Simulation summary

Y₂Ag₂Se₃S (Cm, no. 8) by MACE-MPA-0 (machine-learned potential) => volume of the conventional unit cell (16 atoms) 416.9 Å³, volume per atom 26.05 Å³
HgZn2S2Se (P3m1) by Stillinger-Weber (force field) => volume of the conventional unit cell (12 atoms) 267.2 Å³, volume per atom 22.26 Å³
AuAl₃As₂Te₂ (P4̄m2, no. 115) by r²SCAN+rVV10 => volume of the conventional unit cell (Z = 1) 208.5 Å³
tin lead silicide Sn₂PbSi (P4̄m2, no. 115) by PET-MAD-S 1.6 (machine-learned potential) => volume of the conventional unit cell (4 atoms) 130.2 Å³
PtAg2 (P2/m) by r2SCAN => volume of the conventional unit cell (Z = 4) 197.6 Å³
intermetallic MgAgCu (Imma, no. 74) by PET-OMAD-S (machine-learned potential) => volume of the conventional unit cell 195.2 Å³, number of atoms in the cell 12
NpCuAsO (P4/nmm, no. 129) by r2SCAN => volume of the conventional unit cell 125.8 Å³, number of formula units Z 2
Cu3NiO6 (R-3m) by r²SCAN+U => volume of the conventional unit cell (hexagonal axes, Z = 3) 406.5 Å³
RuSi4P4 (P1) by SOGGA11 => volume of the conventional unit cell 149.2 Å³, number of formula units Z 1
Na₄Ge₂Te₅ (P1̄, no. 2) by r²SCAN+rVV10 => volume of the conventional unit cell 669.5 Å³, number of formula units Z 2
Ag₂Nb(S₂)(P₂S₆) (Pnma, no. 62) by vdW-DF3-opt2 => volume of the conventional unit cell 2175 Å³, number of formula units Z 8, volume per atom 20.91 Å³
Tl₂C₁₅F₂ (P1, no. 1) by r²SCAN+rVV10 => volume of the conventional unit cell 449.9 Å³, number of atoms in the cell 38